formula, symmetry, functional, result
tetragonal Ti2Ag5, "I4/mmm, #139", EAM (force field), unit cell volume (14 atoms) 244.1 Å³; volume per atom 17.44 Å³
tetragonal AcAgSi, "I4_1md, #109", r2SCAN, volume of the unit cell 308.2 Å³; number of atoms in the cell 12
rhombohedral TlScO3, "R3c, #161", r2SCAN, "conventional cell volume (hexagonal axes, Z = 6) 385.8 Å³; volume per atom 12.86 Å³"
tetragonal Cs2Pb2Cl3Br3, "P-4m2, #115", PBE, unit cell volume 405.4 Å³; number of formula units Z 1
rhombohedral In2Al2PSb3, "R3m, #160", PBEsol, volume of the conventional unit cell (hexagonal axes) 1416 Å³; number of formula units Z 6; volume per atom 29.50 Å³
Rh, Fm-3m, PBE, unit-cell volume 56.30 Å³; number of atoms in the cell 4
trigonal SnZn3SSe3, "P3m1, #156", PBEsol, conventional cell volume (Z = 1) 193.8 Å³; volume per atom 24.22 Å³
CaBe2Ge2-type LaPt2Ge2, -, r2SCAN, unit cell volume 194.5 Å³; number of formula units Z 2
InGaPBi, P2221, r2SCAN, unit cell volume 228.1 Å³; number of formula units Z 2
monoclinic Cs3LaSc2S6, "Cm, #8", r2SCAN, unit cell volume (Z = 2) 677.9 Å³
tetragonal HfZrZnGa, "I-4m2, #119", HSE06, unit-cell volume (8 atoms) 146.9 Å³; volume per atom 18.36 Å³
tetragonal VMoN, "P4/nmm, #129", SevenNet-0 (machine-learned potential), cell volume V (Z = 2) 68.73 Å³
monoclinic MgH4ZnO4, "P2/m, #10", PBE+D3(BJ), conventional cell volume 80.14 Å³; number of formula units Z 1; volume per atom 8.014 Å³
WC-type hafnium monosulfide, -, LDA, unit cell volume (2 atoms) 32.56 Å³; volume per atom 16.28 Å³
tetragonal CaI2 (calcium iodide), "P4_2/mnm, #136", LDA, unit-cell volume (Z = 2) 237.4 Å³
rhombohedral Hg4ZnS5, "R3m, #160", Stillinger-Weber (force field), cell volume V (hexagonal axes) 718.5 Å³; number of formula units Z 3; volume per atom 23.95 Å³